Calculated properties

| Compound | Symmetry | Method | Result |
|---|---|---|---|
| ordered Zr0.5Ti0.5O2 | I-4m2 | r2SCAN | cell volume V 154.9 Å³; number of atoms in the cell 12; volume per atom 12.91 Å³ |
| HfNbN2 | P-6m2 | PET-OMat-S (machine-learned potential) | volume of the unit cell 45.90 Å³; number of atoms in the cell 4 |
| Bi2RuAlO6 | R-3 | MACE-MPA-0 (machine-learned potential) | unit cell volume (hexagonal axes, 30 atoms) 362.0 Å³; volume per atom 12.07 Å³ |
| KNaCuAs | Ama2 | PBEsol | unit cell volume 384.5 Å³; number of formula units Z 4 |
| CdZn3Sb2Te3 | P2221 | r2SCAN+rVV10 | conventional cell volume 559.8 Å³; number of formula units Z 2 |
| NaTlS | Pnma | r2SCAN | unit cell volume (12 atoms) 297.8 Å³ |
| Cs2Sn2Br2Cl3I | Amm2 | LDA | unit cell volume 699.2 Å³; number of formula units Z 2 |
| AlHf2SbTe2 | P-4m2 | r2SCAN+rVV10 | volume of the unit cell 134.9 Å³; number of atoms in the cell 6 |
| NbCl2I2 | Immm | rev-vdW-DF2 | unit-cell volume 595.1 Å³; number of formula units Z 4 |
| niobium(V) iodide (NbI5) | P-1 | r2SCAN | unit cell volume (12 atoms) 502.1 Å³ |
| diantimony trisulfide (Sb2S3) | R-3m | PBE+D3(BJ) | unit-cell volume (hexagonal axes, 15 atoms) 354.1 Å³ |
| ZrPt | Cmcm | MACE-MPA-0 (a learned potential that was trained on PBE), at its own relaxed structure and not DFT's | cell volume V (Z = 4) 154.9 Å³; volume per atom 19.36 Å³ |
| Ag2BiTaO6 | R-3 | r2SCAN+rVV10 | cell volume V (hexagonal axes, Z = 3) 377.1 Å³ |
| BaCr4Bi12 | Immm | PBE | conventional cell volume (Z = 2) 1014 Å³ |
| TiPt6Pd | P4/mmm | HSE06 | cell volume 119.6 Å³; number of formula units Z 1 |
| Sn3SSe5 | P3m1 | rVV10 | unit cell volume 237.9 Å³; number of atoms in the cell 9; volume per atom 26.44 Å³ |